DFT results

At the r2SCAN level, Zn$_{17}$CaBa (R3m, no. 160) shows an Im ε$_{inter}$ at ħω = 0.5 eV of 141, an Im ε$_{inter}$ at ħω = 0.75 eV of 77, an Im ε$_{inter}$ at ħω = 1 eV of 46, an Im ε$_{inter}$ at ħω = 1.25 eV of 36, an Im ε$_{inter}$ at ħω = 1.5 eV of 37 and an Im ε$_{inter}$ at ħω = 2 eV of 34.
According to r2SCAN, PtMgTe (F$\bar{4}$3m, no. 216) has an Im ε$_{inter}$ at ħω = 0.5 eV of 13, an Im ε$_{inter}$ at ħω = 0.75 eV of 9.3, an Im ε$_{inter}$ at ħω = 1 eV of 8.0, an Im ε$_{inter}$ at ħω = 1.25 eV of 7.6, an Im ε$_{inter}$ at ħω = 1.5 eV of 7.8 and an Im ε$_{inter}$ at ħω = 2 eV of 8.7.
According to r2SCAN, PtHoGe (Pnma, no. 62) has an Im ε$_{inter}$ at ħω = 3 eV of 12 and an Im ε$_{inter}$ at ħω = 5 eV of 9.8.
At the r2SCAN level, Ga$_2$Pt$_2$Pd (R$\bar{3}$m, no. 166) shows an Im ε$_{inter}$ at ħω = 3 eV of 11 and an Im ε$_{inter}$ at ħω = 5 eV of 8.7.
At the r2SCAN level, Mo$_3$V$_2$Ti$_3$ (Immm, no. 71) shows an Im ε$_{inter}$ at ħω = 0.5 eV of 130, an Im ε$_{inter}$ at ħω = 0.75 eV of 69, an Im ε$_{inter}$ at ħω = 1 eV of 43, an Im ε$_{inter}$ at ħω = 1.25 eV of 32, an Im ε$_{inter}$ at ħω = 1.5 eV of 30 and an Im ε$_{inter}$ at ħω = 2 eV of 27.
At the r2SCAN level, AuPt$_2$Mg$_8$ (Immm, no. 71) shows an Im ε$_{inter}$ at ħω = 0.5 eV of 139, an Im ε$_{inter}$ at ħω = 0.75 eV of 58, an Im ε$_{inter}$ at ħω = 1 eV of 35, an Im ε$_{inter}$ at ħω = 1.25 eV of 22, an Im ε$_{inter}$ at ħω = 1.5 eV of 14 and an Im ε$_{inter}$ at ħω = 2 eV of 8.8.
At the r2SCAN level, Ni$_3$Ba$_4$C$_5$ (C2/m, no. 12) shows an Im ε$_{inter}$ at ħω = 0.5 eV of 20, an Im ε$_{inter}$ at ħω = 0.75 eV of 20, an Im ε$_{inter}$ at ħω = 1 eV of 12, an Im ε$_{inter}$ at ħω = 1.25 eV of 8.2, an Im ε$_{inter}$ at ħω = 1.5 eV of 8.8 and an Im ε$_{inter}$ at ħω = 2 eV of 9.8.
According to r2SCAN, Mg$_{17}$Y$_2$ (R$\bar{3}$m, no. 166) has an Im ε$_{inter}$ at ħω = 3 eV of 6.6 and an Im ε$_{inter}$ at ħω = 5 eV of 1.3.
According to r2SCAN, LaPt2Cu (R-3m) has an Im ε$_{inter}$ at ħω = 0.5 eV of 83, an Im ε$_{inter}$ at ħω = 0.75 eV of 43, an Im ε$_{inter}$ at ħω = 1 eV of 32, an Im ε$_{inter}$ at ħω = 1.25 eV of 27, an Im ε$_{inter}$ at ħω = 1.5 eV of 30 and an Im ε$_{inter}$ at ħω = 2 eV of 21.
At the r2SCAN level, Mg3CuAu4 (P4/mmm) shows an Im ε$_{inter}$ at ħω = 3 eV of 4.4 and an Im ε$_{inter}$ at ħω = 5 eV of 3.0.
According to r2SCAN, Co$_4$NbTi$_5$ (P4/mmm, no. 123) has an Im ε$_{inter}$ at ħω = 3 eV of 25 and an Im ε$_{inter}$ at ħω = 5 eV of 9.2.
At the r2SCAN level, W$_2$NbTaB$_4$ (Pmm2, no. 25) shows an Im ε$_{inter}$ at ħω = 0.5 eV of 39, an Im ε$_{inter}$ at ħω = 0.75 eV of 43, an Im ε$_{inter}$ at ħω = 1 eV of 35, an Im ε$_{inter}$ at ħω = 1.25 eV of 26, an Im ε$_{inter}$ at ħω = 1.5 eV of 26 and an Im ε$_{inter}$ at ħω = 2 eV of 16.